* B3 La1 O10 Sr4 [Cm, #8]: DFT-r2SCAN elastic constant (C11) 142 GPa, elastic constant (C12) 65.7 GPa, elastic constant (C13) 75.1 GPa, elastic constant (C22) 136 GPa, elastic constant (C23) 64.4 GPa, elastic constant (C33) 138 GPa
* Al4 Pt1 Si1 [P4/mmm, #123]: DFT-r2SCAN states at Fermi level with spin-orbit coupling 0.24 per eV per atom, cohesive energy with spin-orbit coupling 4.53 eV/atom
* N2 Se1 Zr2 [P6₃/mmc, #194], C_N center, in the growth regime where the defect forms most readily: r²SCAN with HSE06 band edges formation energy with Fermi level at valence band top (charge +3) 1.57 eV, formation energy with Fermi level at valence band top (charge +2) 1.63 eV, formation energy with Fermi level at valence band top (charge 0) 1.88 eV, formation energy with Fermi level at valence band top (charge -1) 2.15 eV
* Sc2Pd9In [P4/mmm]: DFT-r2SCAN shear modulus 53.8 GPa, Young's modulus 145 GPa, Poisson ratio 0.35, density 10.2 g/cm³, hydrostatic bulk modulus 159 GPa, universal anisotropy index 1.5
* Ge2 Na1 Pt5 [Immm, #71]: DFT-r2SCAN plasma frequency 4.31 eV, rms Fermi velocity 6.06 ×10⁵ m/s, resistivity times mean free path 18.8 ×10⁻¹⁶ Ω m², lowest plasma frequency 3.67 eV, highest plasma frequency 5.28 eV, resistivity times mean free path along best axis 13.5 ×10⁻¹⁶ Ω m²
* Br6 La3 N1 [Pbca, #61]: r²SCAN with spin–orbit coupling valence spin splitting 0.00 meV, valence spin splitting coefficient α 0.00 eV Å, conduction spin splitting 0.00 meV, conduction spin splitting coefficient α 0.00 eV Å
* fcc Au (110) on a tetragonal RuIn₃ (101) substrate: r²SCAN+rVV10 with HSE06 band edges (remark: this method failed a lab check: a barrier's change between two metals on one substrate) electron barrier 0.357 eV, hole barrier 0.202 eV
* Al4 Sc1 Sr1 [F-43m, #216]: DFT-r2SCAN volume 20.6 Å³/atom